1. tetragonal Ca3SnTe4 (P4/mmm): r²SCAN+rVV10 shifted to the HSE06 gap long-wavelength refractive index 3.43, ε_inf 11.8, optical birefringence (λ → ∞) 0.843, double refraction for 589 nm light 1.319, direct optical absorption onset E_onset at 1 μm⁻¹ 1.00 eV
2. orthorhombic HgNa2Sn (Cmcm): r²SCAN with spin-orbit coupling E_inv (r2SCAN, negative for inverted bands) -0.47 eV